Calculated properties

Cs4BeAsP (R3m) by WC => cell volume V (hexagonal axes, Z = 3) 843.2 Å³
Hf2CN4 (#164) by PBEsol => cell volume V (7 atoms) 85.23 Å³, volume per atom 12.18 Å³
Al2Lu6O (#225) by r2SCAN => cell volume V (Z = 4) 790.9 Å³, volume per atom 21.97 Å³
AgAuSc (#129) by PBEsol => cell volume V 107.8 Å³, number of atoms in the cell 6, volume per atom 17.96 Å³
rock-salt zirconium nitride (#225) by r2SCAN+rVV10 => cell volume V (8 atoms) 96.09 Å³
CuLa3GeSe7 (#173) by BLYP => cell volume V (Z = 2) 673.9 Å³
WNbTa2O8 (#2) by PBE => cell volume V (Z = 1) 140.6 Å³
AuCuI2 (#111) by r2SCAN+rVV10 => cell volume V (8 atoms) 240.2 Å³
calcium gallate (#63) by PBEsol => cell volume V 289.8 Å³, number of formula units Z 4
tungsten (#229) by PW91 => cell volume V 32.27 Å³, number of atoms in the cell 2
RhRbCs3O4 (#8) by r2SCAN => cell volume V 428.1 Å³, number of formula units Z 2, volume per atom 23.78 Å³
actinium oxybromide (#129) by r2SCAN+D4 => cell volume V 137.7 Å³, number of atoms in the cell 6